Computed values

GaGeH3CO3(0001) surface [P-31c, no. 163] was studied in band alignment in G0W0 (on r²SCAN's bands), where its ionisation energy of the most stable surface (G₀W₀) equals 7.86 eV and its G0W0 electron affinity of the most stable surface equals 1.13 eV.
Within band alignment in G0W0 (on r²SCAN's bands), BeCO3(01-12) surface [P3121, no. 152] is found to have an ionisation energy of the most stable surface (G₀W₀) of 10.38 eV and a G0W0 electron affinity of the most stable surface of 0.30 eV.